First-principles data

## Mo0.25Ge0.75O2 in P42/mnm, random alloy
r2SCAN+U results
alloy formation energy relative to the end members: 33.0 meV per atom
interaction parameter Ω: 0.528 eV per shared site
net magnetic spin moment μ_spin: 0.17 μ_B/atom
mass per unit volume: 6.19 g cm⁻³
unit-cell volume increase over the Vegard value: 0.4 %

## Sr3CaSe4 in P4/mmm, holes
HSE06 + spin-orbit coupling results
S (600 K, doping 1e+18 cm⁻³): 585 μV K⁻¹
S (600 K, doping 1e+19 cm⁻³): 388 μV K⁻¹
S (600 K, doping 1e+20 cm⁻³): 199 μV K⁻¹
S (600 K, doping 1e+21 cm⁻³): 68 μV K⁻¹

## BaLa2ZnO5 in I4/mcm, no. 140, Ba_La defect
r2SCAN with HSE06 band edges results
remark: further charges may be stable
emission linewidth at 300 K for electron capture by the 0 charge state: 0.59 eV

## BaAgP3O9 in P2_12_12_1, no. 19, N_O defect, at (0.08, 0.4, 0.77) on Wyckoff site 4a, growth optimized to form this defect
r2SCAN with HSE06 band edges results
remark: further charges may be stable
defect formation energy of the -1 charge state for EF at the valence band edge: 4.21 eV

## Ba3ScRu2O9 in P-3m1
DFT (r2SCAN) results
B0: 167 GPa

## BaSrLaWO6 in P-1, no. 2
r2SCAN+U results
ΘCW: 6.8 K

## rock-salt BaSe in Fm-3m, holes
r2SCAN + spin-orbit coupling results
S (600 K, doping 1e+18 cm⁻³): 669 μV K⁻¹
S (600 K, doping 1e+19 cm⁻³): 472 μV K⁻¹
S (600 K, doping 1e+20 cm⁻³): 284 μV K⁻¹
S (600 K, doping 1e+21 cm⁻³): 142 μV K⁻¹

## beta-Si3N4 in P6_3/m, no. 176, Si_i defect
r2SCAN with HSE06 band edges results
remark: further charges may be stable
emission linewidth at 300 K for electron capture by the +2 charge state: 0.55 eV

## vacancy-ordered double perovskite Cs2TeI6, Vac_Te defect
r2SCAN+rVV10 with HSE06 band edges results
ZPL of the conduction-band-to-defect transition (initial charge state +1): 1.32 eV
relaxation energy for electron capture in charge state +1: 0.74 eV
⟨ħω⟩ (e⁻ capture, initial q = +1): 12 meV
lower bound to the Huang-Rhys S factor for electron capture at a centre in charge state +1: 64.5
classical electron capture barrier ΔEb (initial charge +1): 0.11 eV
free-to-bound emission peak (radiative electron capture, initial q = +1): 0.58 eV

## Ca4Ni3(CN)2C in C2/m, no. 12
DFT (r2SCAN) results
occupation n_3d per Ni atom: 8.7
DOS-weighted average of E − EF over occupied Ni 3d states: -2.53 eV
occupation n_2p per C atom: 3.3
DOS-weighted average of E − EF over occupied C 2p states: -5.36 eV
occupation n_2p per N atom: 4.2
DOS-weighted average of E − EF over occupied N 2p states: -6.05 eV

## ZrPd2Cd in Fm-3m
DFT (r2SCAN) results
wavelength of the dip in reflectivity: 660 nm
reflectivity at the bottom of the spectral dip: 33 %

## Sc4Rh8Zn2InGa in I4/mmm, no. 139
PET-OMat-S (machine-learned potential) results
enthalpy of formation: -0.82 eV/atom

## K2PbBi2 in C2/m, no. 12
HSE06 with spin-orbit coupling results
HSE06 band gap reduction due to spin-orbit coupling: 0.26 eV

## SiF4 in I-43m, no. 217, under 4 GPa
HSE06+BSE results
binding energy of the first direct exciton: 3.041 eV
photon energy of the first optically allowed exciton resonance: 8.855 eV
BSE refractive index at 589 nm: 1.411

## Li2V2Se3S in P3m1, no. 156
PET-OMAD-S (machine-learned potential) results
enthalpy of formation: -1.05 eV/atom

## Mn5Se8 in F-43m
hybrid DFT (HSE06) results
calculated bandgap Eg for a single spin orientation: 2.53 eV